DFT results

We ran SevenNet-0 (machine-learned potential) on InBPSb (P3m1) and found that its elastic constant C44 is 12.15 GPa, its Poisson's ratio (Hill average) is 0.348, its Vickers hardness (empirical estimate) is 3.081 GPa, its longitudinal speed of sound in a polycrystal is 4.091 km/s, its transverse speed of sound in a polycrystal is 1.973 km/s and its elastic Debye temperature is 235.5 K.